Computed values

With r2SCAN shifted to the HSE06 gap, we obtain for antimony oxychloride (P2_1/c) a refractive index n (λ → ∞) of 2.02, an ε∞ of 4.10, a refractive index at a wavelength of 589 nm of 2.09, a long-wavelength birefringence of 0.068, an optical birefringence at 589 nm of 0.081 and an Abbe coefficient of 21.
Calculations on β-NiUO4 with r2SCAN+U shifted to the HSE06 gap yield a refractive index n (λ → ∞) of 2.27, an ε∞ of 5.16, a refractive index at a wavelength of 589 nm of 2.37, a long-wavelength birefringence of 0.221, an optical birefringence at 589 nm of 0.249 and an Abbe coefficient of 18.
With r2SCAN+rVV10 shifted to the HSE06 gap, we obtain for Br6 Rb1 Tl3 (P2_1/c) a refractive index n (λ → ∞) of 2.09, an ε∞ of 4.38, a refractive index at a wavelength of 589 nm of 2.29, a long-wavelength birefringence of 0.095, an optical birefringence at 589 nm of 0.238 and a threshold energy for direct absorption of 1 per micrometer of 2.38 eV.
With r2SCAN+rVV10 shifted to the HSE06 gap, we obtain for Br6 In2 Sn1 (R3) a refractive index n (λ → ∞) of 2.16, an ε∞ of 4.65, a refractive index at a wavelength of 589 nm of 2.26, a long-wavelength birefringence of 0.008, an optical birefringence at 589 nm of 0.013 and an Abbe coefficient of 14.
With r2SCAN shifted to the HSE06 gap + spin-orbit coupling, we obtain for F6 Ir1 Sc1 (R-3) a refractive index n (λ → ∞) of 1.63, an ε∞ of 2.64, a refractive index at a wavelength of 589 nm of 1.65, a long-wavelength birefringence of 0.022, an optical birefringence at 589 nm of 0.025 and an Abbe coefficient of 45.
With r2SCAN+rVV10 shifted to the HSE06 gap, we obtain for Hg3 I2 S2 (Imma) a refractive index n (λ → ∞) of 2.45, an ε∞ of 6.01, a refractive index at a wavelength of 589 nm of 2.64, a long-wavelength birefringence of 0.032, an optical birefringence at 589 nm of 0.040 and a threshold energy for direct absorption of 1 per micrometer of 2.68 eV.
Calculations on B1 In1 S2 (R-3m) with r2SCAN shifted to the HSE06 gap yield a refractive index n (λ → ∞) of 2.80, an ε∞ of 7.82, a refractive index at a wavelength of 589 nm of 3.24, a long-wavelength birefringence of 0.115, an optical birefringence at 589 nm of 0.199 and a threshold energy for direct absorption of 1 per micrometer of 2.32 eV.
Calculations on C13H18N4O2 (P-1) with r2SCAN+rVV10 shifted to the HSE06 gap yield a refractive index n (λ → ∞) of 1.70, an ε∞ of 2.90, a refractive index at a wavelength of 589 nm of 1.73, a long-wavelength birefringence of 0.285, an optical birefringence at 589 nm of 0.322 and an Abbe coefficient of 30.
With r2SCAN+rVV10 shifted to the HSE06 gap, we obtain for Ba3 In1 S6 Y1 (R-3c) a refractive index n (λ → ∞) of 2.32, an ε∞ of 5.40, a refractive index at a wavelength of 589 nm of 2.44, a long-wavelength birefringence of 0.080, an optical birefringence at 589 nm of 0.105 and an Abbe coefficient of 15.
With r2SCAN shifted to the HSE06 gap, we obtain for Ca2 Mg1 Np1 O6 (P2_1/c) a refractive index n (λ → ∞) of 1.98, an ε∞ of 3.91, a refractive index at a wavelength of 589 nm of 2.02, a long-wavelength birefringence of 0.018, an optical birefringence at 589 nm of 0.019 and an Abbe coefficient of 33.
Calculations on potassium osmate (C2/m) with r2SCAN shifted to the HSE06 gap yield a refractive index n (λ → ∞) of 1.82, an ε∞ of 3.31, a refractive index at a wavelength of 589 nm of 1.90, a long-wavelength birefringence of 0.046, an optical birefringence at 589 nm of 0.080 and a threshold energy for direct absorption of 1 per micrometer of 2.52 eV.
With r2SCAN shifted to the HSE06 gap, we obtain for LiY2IrO6 (P21/c) a refractive index n (λ → ∞) of 2.53, an ε∞ of 6.40, a refractive index at a wavelength of 589 nm of 2.17, a long-wavelength birefringence of 0.251, an optical birefringence at 589 nm of 1.188 and a threshold energy for direct absorption of 1 per micrometer of 1.61 eV.
Calculations on Cl7 Fr3 Ge2 (I4/mmm) with r2SCAN+rVV10 shifted to the HSE06 gap yield a refractive index n (λ → ∞) of 2.12, an ε∞ of 4.49, a refractive index at a wavelength of 589 nm of 2.32, a long-wavelength birefringence of 0.173, an optical birefringence at 589 nm of 0.313 and a threshold energy for direct absorption of 1 per micrometer of 1.88 eV.
Calculations on tristrontium tungstate (P2_1/c) with r2SCAN shifted to the HSE06 gap yield a refractive index n (λ → ∞) of 1.98, an ε∞ of 3.93, a refractive index at a wavelength of 589 nm of 2.03, a long-wavelength birefringence of 0.019, an optical birefringence at 589 nm of 0.021 and an Abbe coefficient of 28.
Calculations on C3H10Cl2N2Pd (Pbcm) with r2SCAN+rVV10 shifted to the HSE06 gap yield a refractive index n (λ → ∞) of 1.76, an ε∞ of 3.11, a refractive index at a wavelength of 589 nm of 1.80, a long-wavelength birefringence of 0.113, an optical birefringence at 589 nm of 0.127 and an Abbe coefficient of 33.
With r2SCAN shifted to the HSE06 gap, we obtain for Na3MnRh2S6 (C2/m) a refractive index n (λ → ∞) of 3.06, an ε∞ of 9.37, a refractive index at a wavelength of 589 nm of 3.37, a long-wavelength birefringence of 0.681, an optical birefringence at 589 nm of 1.649 and a threshold energy for direct absorption of 1 per micrometer of 1.07 eV.